Simulation summary

compound, symmetry, system, method, remark, result
rhombohedral PbCdF6 (lead cadmium fluoride), R-3, -, r2SCAN, -, electron density-of-states effective mass 0.63 m_0; conduction-band effective DOS at 300 K 1.3e+19 cm⁻³; effective hole mass 2.3 m_0; hole density-of-states effective mass 11 m_0; Nv at 300 K 9e+20 cm⁻³; energy offset between the first and second valence bands 0.00 eV
tetragonal CsRb2AuO (cesium rubidium gold oxide), P4/mmm, -, r²SCAN+rVV10, -, electric field gradient Vzz at Cs -31.8 ×10²¹ V/m²; asymmetry parameter of the electric field gradient at Cs 0.00; Cs NQCC (absolute value) 2.64 MHz; frequency of the uppermost Cs NQR line 0.565 MHz; electric field gradient Vzz at Rb -20.6 ×10²¹ V/m²; asymmetry parameter of the electric field gradient at Rb 0.00
NpSb, Fm-3m, -, r²SCAN+rVV10, -, energy of the lowest-lying plasmon 11.19 eV; fraction of incident sunlight absorbed by an opaque specimen 61 %; visible light transmittance of a 10 nm film 37 %; mean interband ε″ (800–2500 nm) 13
Ba3Sr9Al4O16F4, P422, -, r2SCAN, -, average QTAIM charge of Ba 1.57 e; average QTAIM charge of Sr 1.60 e; average QTAIM charge of Al 2.53 e; average QTAIM charge of O -1.61 e; average QTAIM charge of F -0.86 e
cubic Be3HgS4 (beryllium mercury sulfide), P-43m, -, SevenNet-0 (machine-learned potential), -, compression modulus 72 GPa
Ca2HfZrO6, P21/c, Ca on Zr's site, r²SCAN with HSE06 band edges, further charges may be stable, zero-phonon line (ZPL) for electron capture at q = -1 4.49 eV; relaxation energy for electron capture in charge state -1 1.28 eV; avg. phonon energy (e⁻ capture at q = -1) 51 meV; lower bound on the electron–phonon coupling strength (Huang–Rhys S) for electron capture at defect charge -1 25.0; classical activation energy for non-radiative electron capture by a centre of charge -1 2.02 eV; PL peak position for radiative electron capture by the -1 charge state 3.22 eV
CuGaOS, P21/c, "S vacancy, in the growth that favours it most", r²SCAN with HSE06 band edges, further charges may be stable, E_form at the VBM (q = 0) 1.53 eV
cubic rubidium hexafluorosilicate, Fm-3m, -, r2SCAN, -, Pugh's ductility index (B/G) 2.34; longitudinal speed of sound 3.14 km s⁻¹; transverse speed of sound 1.64 km s⁻¹; Debye sound velocity vD 1.84 km s⁻¹; T_Debye 215 K; amorphous limit of the lattice thermal conductivity 0.55 W/m·K
CrMnRhSi, F-43m, -, r2SCAN, -, unscreened Drude plasma energy 1.34 eV; energy of the lowest-lying plasmon 19.53 eV; fraction of incident sunlight absorbed by an opaque specimen 51 %; visible light transmittance of a 10 nm film 23 %; mean interband ε″ (800–2500 nm) 19
cubic RhSbSe, P213, hole transport, HSE06+SOC, -, maximum power factor divided by relaxation time at 300 K with a Seebeck coefficient magnitude of at least 100 μV/K 25 ×10¹⁰ W/(m K² s)
orthorhombic CN, Pnnm, hole transport, HSE06+SOC, -, Seebeck coefficient at 300 K and a carrier concentration of 1e+18 cm⁻³ 447 μV/K; Seebeck coefficient at 300 K and a carrier concentration of 1e+19 cm⁻³ 253 μV/K; Seebeck coefficient at 300 K and a carrier concentration of 1e+20 cm⁻³ 91 μV/K; Seebeck coefficient at 300 K and a carrier concentration of 1e+21 cm⁻³ 21 μV/K
tetragonal CdGe2MgP4, I-4, -, r²SCAN+SOC, -, ratio of a-axis electrical conductivity to relaxation time at 900 K without doping 0.00025 ×10¹⁸ per Ω m s; ratio of c-axis electrical conductivity to relaxation time at 900 K without doping 0.00027 ×10¹⁸ per Ω m s